With r2SCAN, we obtain for Sr2Pd4AuSn3 (space group P-4m2) an elastic modulus of 35.9 GPa, a lateral contraction ratio ν of 0.43, a ρ of 8.40 g/cc, a bulk modulus of elasticity of 80.8 GPa and a universal anisotropic index of 1.1.

With r2SCAN, we obtain for Ti6CoIn2 (space group P-62m) an elastic modulus of 106 GPa, a lateral contraction ratio ν of 0.34, a ρ of 6.02 g/cc and a bulk modulus of elasticity of 109 GPa.

Calculations on melt-quenched amorphous Si–N–H (69 at.% Si, 8 at.% N and 23 at.% H, density 2.060 g/cm³) with r2SCAN+rVV10 (remark: a learned potential made the glass) yield a Young's modulus E of 82.176 GPa, a mean coordination number of 3.855, a mean nearest-neighbour bond distance of 2.271 Å, an E_form of 0.090 eV/atom and a scalar pressure of -0.704 GPa.

With r2SCAN+rVV10, we obtain for Pd5SbSe2 (space group I4/mmm) an elastic modulus of 47.5 GPa, a lateral contraction ratio ν of 0.34, a ρ of 9.19 g/cc and a bulk modulus of elasticity of 47.6 GPa.

With r2SCAN+rVV10, we obtain for melt-quenched amorphous B5C95 (density 3.399 g/cm³) (remark: a learned potential made the glass) a Young's modulus E of 934 GPa, a mean coordination number of 3.94, a mean nearest-neighbour bond distance of 1.532 Å, an E_form of 0.554 eV/atom and a scalar pressure of 21 GPa.

With r2SCAN+rVV10, we obtain for melt-quenched amorphous Si0.77N0.23 (density 2.402 g/cm³) (remark: a learned potential made the glass) a Young's modulus E of 133.917 GPa, a mean nearest-neighbour bond distance of 2.147 Å, an E_form of -0.199 eV/atom and a scalar pressure of -2.292 GPa.

With r2SCAN+rVV10, we obtain for melt-quenched amorphous C0.73Si0.27 (density 2.755 g/cm³) (remark: a learned potential made the glass) a Young's modulus E of 283.705 GPa, a mean nearest-neighbour bond distance of 1.737 Å, an E_form of 0.522 eV/atom and a scalar pressure of 1.586 GPa.

Calculations on amorphous Si56H31N13 at 2.288 g/cm³ with r2SCAN+rVV10 (remark: a learned potential made the glass) yield a Young's modulus E of 98.393 GPa, a mean nearest-neighbour bond distance of 2.133 Å, an E_form of -0.073 eV/atom and a scalar pressure of 5.420 GPa.

Calculations on melt-quenched amorphous Si0.43C0.29B0.21N0.07 (density 2.071 g/cm³) with r2SCAN+rVV10 (remark: a learned potential made the glass) yield a Young's modulus E of 138.666 GPa, a mean nearest-neighbour bond distance of 1.917 Å, an E_form of 0.184 eV/atom and a scalar pressure of -6.452 GPa.

With r2SCAN+U+rVV10, we obtain for (H3O)PbFe5(HSO4)6(SO4)6 (space group P1) an elastic modulus of 49 GPa.